DFT results

- cubic Ba₂ZrSnO₆ [Fm-3m]: LDA formation energy -3.23 eV per atom
- rhombohedral RbSnSb [R3m]: PBEsol formation energy -0.33 eV per atom
- cubic AmPdH₃ [Pm-3m]: r2SCAN formation energy -0.50 eV per atom
- monoclinic Ag₈Te₂S [C2/m]: r2SCAN formation energy 0.01 eV per atom
- tetragonal HfPd₅Al₄ [P4/mmm]: r2SCAN formation energy -0.84 eV per atom
- tetragonal WRh [P4/mmm]: PBEsol formation energy -0.19 eV per atom
- monoclinic In₄PAs₃ [Pm]: r2SCAN+D3(BJ) (remark: doubtful: it includes the strain energy of another functional's geometry) formation energy -0.36 eV per atom
- Co2Se3 [R-3c]: r2SCAN formation energy -0.31 eV per atom